Computed values

Compound, Symmetry, System, Theory, Remark, Result
CeCr3(BO3)4, R32, -, r²SCAN+U, -, depth of the other spin channel's band edge below the valence band maximum 2.26 eV; CBM offset between the two spin channels 0.84 eV
CuMnTaO6, P42nm, -, r²SCAN+U, -, absolute value of the spin moment μS at the Cu site (SOC included) 1.00 μB; absolute value of the spin moment μS at the Mn site (SOC included) 2.57 μB
AuCu3-type GdSn3, -, -, PBEsol+SOC, not the ground state, DOS within ~0.2 eV of EF 0.757 states/eV per atom; maximum atom-resolved spin moment 6.635 μB; magnitude of the largest atomic orbital magnetic moment 0.145 μB
iron oxyfluoride (FeOF), Pmn21, -, r²SCAN+U and HSE06, -, maximum longitudinal piezoelectric coefficient e33* 0.86 C m⁻²; largest longitudinal piezoelectric modulus d 5.4 pC/N; maximum piezoelectric strain constant in shear 10.7 pC/N; absolute value of the hydrostatic piezoelectric charge coefficient 2.7 pC/N; maximum g33 over all directions 42.3 mV m/N; largest squared thickness coupling factor 2.5 %
BiSbTe, Pnma, at 600 kelvin, r²SCAN+rVV10, -, lattice component of thermal conductivity (κl) 0.58 W/mK; monoisotopic lattice thermal conductivity 0.59 W/mK; lattice thermal conductivity at a grain size of 100 nm 0.51 W/mK; thermal diffusivity due to phonons 0.47 mm²/s; isochoric heat capacity per unit volume 1.25 MJ/(m³ K); anharmonic phonon linewidth as a percentage of phonon frequency (weighted by heat capacity) 6.0
Ca2Ir3Sn, R-3m, -, MACE-MPA-0 (machine-learned potential), -, wavenumber of the lowest-lying optical phonon at the Brillouin zone centre (negative if imaginary) 47.74 cm⁻¹
lithium ditungstate (Li2W2O7), P-1, "gap: HSE06, wavelength: 589, thickness: 500", "r²SCAN with independent particles and HSE06's gap, at long wavelengths", -, static refractive index in the independent-particle approximation 1.981; zero-frequency birefringence at the independent-particle level 0.107
Hf2MnAl3, P63/mmc, -, r2SCAN, "metallic, and in good metals electrons carry most of the heat", Pugh ratio (K/G) 1.20; longitudinal wave speed cL 5.63 km/s; transverse wave speed cT 3.54 km/s; average acoustic velocity 3.89 km/s; Debye characteristic temperature 451 K; glass limit of κ_lat 1.1 W/mK
Sc3Rh4Al, P4/mmm, spin-orbit: if heavy, linear response in r²SCAN, -, r2SCAN electron-phonon coupling constant λ including any spin-orbit correction 0.09
CaBe2Ge2-type LaNi2As2, -, "(112) face, top layer NiAs, then La2Ni2As2", r2SCAN, -, average surface stress (fxx + fyy)/2 (positive in tension) 0.6 N/m
Ru7IrO16, Immm, -, "r²SCAN, from the optical spectrum", -, conduction-electron plasma energy 2.30 eV
GaAl3P2Sb2, Amm2, "uniaxial strain ∥ [001]: -3%, transverse dimensions constant", optB88-vdW, -, average electron effective mass 0.16 m₀